Simulation summary

r2SCAN run on LaSi (Cmcm) finished: unit-cell volume (Z = 4) = 207.4 Å³
PBE run on GaAlAs2 (P3m1) finished: unit-cell volume = 95.14 Å³, number of atoms in the cell = 4, volume per atom = 23.78 Å³
r2SCANh run on K2ReH9 (P-62m) finished: unit-cell volume = 431.6 Å³, number of atoms in the cell = 36
MACE-MPA-0 (machine-learned potential) run on CoNiB (Ima2) finished: unit-cell volume (Z = 4) = 104.7 Å³
PBEsol run on Ni2AuAg (Pmm2) finished: unit-cell volume (4 atoms) = 55.23 Å³
PBE run on CaCuZrO4 (I4mm) finished: unit-cell volume (Z = 2) = 168.1 Å³, volume per atom = 12.01 Å³
r2SCAN run on Zr3SnC (Cmcm) finished: unit-cell volume = 380.8 Å³, number of formula units Z = 4
rMS-RPBEl run on NiPdIn4 (P4/mmm) finished: unit-cell volume = 124.8 Å³, number of formula units Z = 1
PET-OMat-S (machine-learned potential) run on ferroelectric orthorhombic HfO2 finished: unit-cell volume = 135.0 Å³, number of atoms in the cell = 12
PBEsol run on HfSi2O6 (C222) finished: unit-cell volume (Z = 2) = 305.1 Å³
HSE06 run on Rb4LiH5 (R-3m) finished: unit-cell volume (hexagonal axes) = 693.4 Å³, number of formula units Z = 3
r2SCAN run on ScPdB (Cmcm) finished: unit-cell volume (Z = 12) = 482.0 Å³
r2SCAN run on LaCo2As2 (I4/mmm) finished: unit-cell volume (Z = 2) = 172.5 Å³
PBEsol run on Cd3Zn5Se4Te4 (R3m) finished: unit-cell volume (hexagonal axes) = 1312 Å³, number of formula units Z = 3
r2SCAN+rVV10 run on CaAl2O4 (P21/m) finished: unit-cell volume (Z = 2) = 143.6 Å³, volume per atom = 10.26 Å³
rigid-ion Morse (force field) run on TiSn7O16 (C2) finished: unit-cell volume = 559.9 Å³, number of atoms in the cell = 48